DFT results

DFT (r2SCAN) run on Fe2CoSn (F-43m) finished: electronic density of states near the Fermi level (within about 0.2 eV) = 0.812 states/eV per atom, mean Fermi speed = 3.247 10⁵ m/s, spin polarisation of the electronic states near the Fermi level = -57.62 %, maximum local spin moment = 2.921 Bohr magnetons